Computed values

* AgCu4Tb (F-43m): r2SCAN bulk modulus 121 GPa